{"compound": "4H-SiC", "space_group": "P63mc", "system": "interstitial Si, in the growth that favours it most", "method": "r2SCAN with HSE06 band edges", "remark": "further charges may be stable", "E_form at the VBM (q = +4) [eV]": 2.47, "E_form at the VBM (q = +3) [eV]": 3.96, "E_form at the VBM (q = +2) [eV]": 4.93, "E_form at the VBM (q = +1) [eV]": 7.73, "E_form at the VBM (q = 0) [eV]": 9.98}